DFT results

CaPtGe (P213), temperature: melting, phases: both
functional: ab initio molecular dynamics (r2SCAN, at a learned potential's melting point)
heat of fusion by ab initio dynamics: 66.9 kJ/mol
change of volume on melting: 0.60 %
density of the melt at the calculated melting point, by ab initio dynamics: 7.21 g/cm³
mean diffusion coefficient of the melt's atoms at the calculated melting point, by ab initio dynamics: 1.3 10⁻⁵ cm²/s
density of states at the Fermi level of the melt at the calculated melting point, by ab initio dynamics: 0.43 per eV and atom
volume of the crystal at the calculated melting point, by ab initio dynamics: 23.48 Å³ per atom